Computed values

FeI2 [P-3m1, trigonal] by r2SCAN+D3 (remark: D3 may have made this false; in its own antiferromagnetic order) -> net magnetic moment μ 0.00 μB per atom
Zr6TiAl5 [Immm, orthorhombic] by r2SCAN meta-GGA -> atomic volume 19.4 Å3/atom
tetragonal BaO2 [I4/mmm] by r2SCAN with HSE06 band edges (remark: only lower bounds) -> p-type Fermi-level pinning energy relative to the valence band maximum 0.42 eV
CaCo3(CO3)4 [P1, triclinic] by r2SCAN+U shifted to the HSE06 gap -> principal refractive index at 589 nm (64° from a) 1.63, refractive index (589 nm, 29° from c) 1.83, principal refractive index at 589 nm (29° from a) 1.84
Mg3Cu4Ga2 [C2/m, monoclinic] by r2SCAN meta-GGA -> real permittivity ε′ at 633 nm -19, absorptive part ε2 of the complex permittivity for 633 nm light 14
La2ZnSnSe5 [Cmc21] by r2SCAN+rVV10 -> band center ε_5s − E_VBM of occupied Sn states -5.49 eV, 5p-projected electron count per Sn site in the occupied bands 1.7, 4p-projected electron count per Se site in the occupied bands 4.7, band center ε_4p − E_VBM of occupied Se states -2.98 eV
Sr5AgGa2 [I4/mcm], (001) surface, ending in half a plane of Ag over 2 Sr by r2SCAN meta-GGA -> work function Φ 2.74 eV
BaAlSn [Pnma, orthorhombic] by r2SCAN meta-GGA -> spectral position of the reflectivity minimum 630 nm, reflectance at the dip 43 %
CS2 [Cmce] by HSE06+D3 -> longest S–X distance (X = first-shell neighbor) 1.542 Å
BaY2Si2O7F2 [P-1, triclinic], n-type carriers by HSE06 + SOC -> thermoelectric power at 300 K and a carrier density of 1e+18 cm⁻³ -435 μV K⁻¹, thermoelectric power at 300 K and a carrier density of 1e+19 cm⁻³ -242 μV K⁻¹, thermoelectric power at 300 K and a carrier density of 1e+20 cm⁻³ -90 μV K⁻¹, thermoelectric power at 300 K and a carrier density of 1e+21 cm⁻³ -35 μV K⁻¹
hexagonal SrNiO3 [P63/mmc], at 3 GPa by PET-OMat-S (machine-learned potential) -> atomic volume 11.9 Å3/atom
cubic Laves phase EuIr2 by r2SCAN meta-GGA -> volume-normalized absorption cross section of a small nanosphere in water (400–700 nm) 12 μm²/μm³, volume-normalized absorption cross section of a small nanosphere in water (700–1350 nm) 3.0 μm²/μm³